DFT results

1. ZnMgO₂ (space group R-3m): MACE-MPA-0+D3(BJ) (machine-learned potential) volume of the conventional unit cell (hexagonal axes) 115.5 Å³, number of formula units Z 3
2. MnP-type NiSi: MACE-MPA-0 (machine-learned potential) volume of the conventional unit cell 96.62 Å³, number of atoms in the cell 8
3. Sn₂PbBr₆ (space group R-3m): r²SCAN+rVV10 volume of the conventional unit cell (hexagonal axes, Z = 3) 923.9 Å³
4. ordered Sc₀.₅Al₀.₅YN₂ (space group P-42m): LDA volume of the conventional unit cell (8 atoms) 115.4 Å³, volume per atom 14.43 Å³
5. Pb₂Pt₂La (space group P4/nmm): PET-OMAD-S (machine-learned potential) volume of the conventional unit cell 244.6 Å³, number of formula units Z 2
6. GaIn₅As₆ (space group Pm): PET-OMAD-S (machine-learned potential) volume of the conventional unit cell (12 atoms) 327.8 Å³
7. SrRuOsO6 (space group P312): r²SCAN volume of the conventional unit cell 124.8 Å³, number of formula units Z 1
8. Pt₁₂PdNi₃ (space group P4/mmm): r²SCAN volume of the conventional unit cell (Z = 1) 232.2 Å³
9. α-cristobalite GeO₂: PBEsol volume of the conventional unit cell 178.2 Å³, number of atoms in the cell 12
10. GaAu₂Gd₂As (space group P-6m2): SevenNet-0 (machine-learned potential) volume of the conventional unit cell (Z = 1) 132.5 Å³
11. AgAlTe2 (space group I-42d): HSE06 volume of the conventional unit cell (Z = 4) 492.8 Å³
12. NiIrRuPdSi₈ (space group P2/m): PBEsol volume of the conventional unit cell 176.4 Å³, number of formula units Z 1
13. Zn₆Mn (space group Cmmm): MACE-MPA-0 (machine-learned potential) volume of the conventional unit cell (14 atoms) 218.7 Å³
14. V₂ZrC₂ (space group Immm): PBEsol volume of the conventional unit cell (Z = 2) 120.5 Å³
15. Zr2N2S (space group P-3m1): r²SCAN+rVV10 volume of the conventional unit cell 72.45 Å³, number of formula units Z 1
16. cinnabar HgTe: PW91 volume of the conventional unit cell (6 atoms) 179.4 Å³
17. BaSrMgP2 (space group Cmc21): r²SCAN+rVV10 volume of the conventional unit cell (20 atoms) 564.2 Å³, volume per atom 28.21 Å³
18. TiSrO₃ (space group P4mm): PBE+U volume of the conventional unit cell 62.15 Å³, number of formula units Z 1, volume per atom 12.43 Å³
19. Na₁₆O₇ (space group Fm-3m): r²SCAN volume of the conventional unit cell (92 atoms) 1398 Å³
20. Sc₅B₄N₂H₂ (space group R-3m): r²SCAN volume of the conventional unit cell (hexagonal axes, Z = 3) 395.9 Å³, volume per atom 10.15 Å³
21. TaTiN₂O (space group Fmmm): optB88-vdW volume of the conventional unit cell (40 atoms) 464.9 Å³
22. Co₃HoB₂ (space group P6/mmm): LDA+U volume of the conventional unit cell (Z = 1) 61.14 Å³
23. CuPtLa (space group P-6m2): r²SCAN volume of the conventional unit cell (3 atoms) 64.83 Å³, volume per atom 21.61 Å³
24. Ga₃Au₂Ca₂ (space group C2/m): r²SCAN volume of the conventional unit cell 287.6 Å³, number of formula units Z 2